Simulation summary

With DFT (r2SCAN), we obtain for the sodium cadmium oxide Na4CdO3 in Imm2 a unit-cell volume (Z = 2) of 239.8 Å³. Calculations on the Sr-Pd-Cu compound SrPdCu in Imma with r²SCAN+rVV10 yield a conventional cell volume (Z = 4) of 228.7 Å³ and a volume per atom of 19.06 Å³. With hybrid DFT (HSE06), we obtain for the Mn-Fe-In compound MnFe2In in P4/mmm (remark: doubtful) a unit cell volume (Z = 1) of 63.62 Å³. With PET-OMat-S (machine-learned potential), we obtain for Sr2V2O5 in Pmmm a unit cell volume (9 atoms) of 123.1 Å³ and a volume per atom of 13.68 Å³. Calculations on hcp Al in P63/mmc with BEEF-vdW yield a unit cell volume of 32.82 Å³ and a number of atoms in the cell of 2. Calculations on the nickel indium antimonide Ni2InSb in Pmn21 with DFT (PBEsol) yield a conventional cell volume of 128.3 Å³, a number of atoms in the cell of 8 and a volume per atom of 16.04 Å³. With DFT (r2SCAN), we obtain for rock-salt YN in Fm-3m a unit cell volume of 117.4 Å³ and a number of atoms in the cell of 8. Calculations on TiCuSiAs in P4/nmm with DFT (PBEsol) yield a volume of the conventional unit cell (Z = 2) of 113.4 Å³. With CHGNet 0.3.0+D3(BJ) (machine-learned potential), we obtain for wurtzite ZnS in P63mc a cell volume V (Z = 2) of 78.18 Å³. Calculations on the Ca-Cd-Ag compound Ca2CdAg in P4/mmm with hybrid DFT (HSE06) yield a cell volume of 110.2 Å³, a number of atoms in the cell of 4 and a volume per atom of 27.54 Å³. Calculations on the Sr-Mg-Zn compound SrMgZn in P4/nmm with DFT (r2SCAN) yield a cell volume (6 atoms) of 168.4 Å³. Calculations on CO2 in R-3c with DFT (LDA) yield a cell volume (hexagonal axes, 72 atoms) of 868.4 Å³. With PET-OMat-S (machine-learned potential), we obtain for the Fe-Co-Pt-Ni compound FeCoPtNi5 in P4/mmm a unit cell volume (8 atoms) of 92.67 Å³ and a volume per atom of 11.58 Å³. With SevenNet-0 (machine-learned potential), we obtain for GeSi2N4 in P21/m a cell volume V (14 atoms) of 157.6 Å³. With PET-OMat-S (machine-learned potential), we obtain for Fe4PtPd in P2/m a conventional cell volume (Z = 1) of 80.04 Å³. With DFT (r2SCAN), we obtain for LiZnGaO3 in P21/c a volume of the conventional unit cell (Z = 4) of 279.1 Å³. Calculations on the W-Ta compound WTa in Cmm2 with DFT (r2SCAN) yield a cell volume V (Z = 8) of 270.0 Å³. Calculations on the yttrium iron gallium carbide Y2Fe2Ga2C in C2/m with DFT (r2SCAN) yield a unit-cell volume of 235.8 Å³ and a number of formula units Z of 2. Calculations on Nb6Co16Ge7 in Fm-3m with DFT (PBE) yield a volume of the unit cell (116 atoms) of 1476 Å³. Calculations on shandite (Ni3Pb2S2) with DFT (r2SCAN) yield a volume of the conventional unit cell (hexagonal axes) of 373.6 Å³ and a number of formula units Z of 3. Calculations on BaLuLiS2Te in Cmcm with DFT (PBEsol) yield a cell volume (24 atoms) of 628.1 Å³. Calculations on Zn4SnSiO8 in F-43m with r²SCAN+D3(BJ)-ATM yield a cell volume V of 591.3 Å³, a number of atoms in the cell of 56 and a volume per atom of 10.56 Å³. Calculations on the rubidium chromium sulfide Rb3CrS4 in I-43m with SevenNet-l3i5 (machine-learned potential) yield a unit cell volume of 506.6 Å³, a number of formula units Z of 2 and a volume per atom of 31.66 Å³. Calculations on WOI4 in I4/m with rVV10 yield a unit cell volume (Z = 2) of 376.4 Å³.